Simulation summary

cubic perovskite SrHfO3 was studied in r2SCAN meta-GGA, where its cell volume equals 69.85 Å³, its number of atoms in the cell equals 5 and its volume per atom equals 13.97 Å³.
Within HSE06 hybrid DFT, orthorhombic Mg2Cd5HgS8 (magnesium cadmium mercury sulfide) [Fmm2] is found to have a cell volume V of 1590 Å³ and a number of formula units Z of 4.